1. Co1 Ta1 Zn2 (P4mm): DFT-r2SCAN N_5d(E_F) of Ta in states/(eV·Ta atom) 1.02, N_3d(E_F) of Co in states/(eV·Co atom) 0.37, N_3d(E_F) of Zn in states/(eV·Zn atom) 0.014